{"compound": "rhombohedral Pt₆Ni₃LaCa₂", "space_group": "R-3m", "method": "r2SCAN meta-GGA", "Ca 3d partial density of states at the Fermi level per eV per Ca atom": 0.15, "La 5d partial density of states at the Fermi level per eV per La atom": 0.38, "La 4f partial density of states at the Fermi level per eV per La atom": 0.060, "Ni 3d partial density of states at the Fermi level per eV per Ni atom": 0.74, "Pt 5d partial density of states at the Fermi level per eV per Pt atom": 0.43}
{"compound": "Sc2IrAuC", "space_group": "P4/mmm", "method": "r2SCAN meta-GGA", "avg. Im ε_inter for λ from 800 to 2500 nm": 32}
{"compound": "orthorhombic CuLuPbSe₃", "space_group": "Cmcm", "method": "r2SCAN meta-GGA", "centre of the most intense infrared absorption band [cm-1]": 118, "integrated IR intensity (strongest peak) [km/mol]": 450, "summed IR intensity ΣI_IR [km/mol]": 1673, "highest infrared-active longitudinal optical mode frequency [cm-1]": 197}
{"compound": "cubic Pb₄Au₃Th₃", "space_group": "I-43d", "method": "r2SCAN meta-GGA", "theoretical E_g [eV]": 0.00}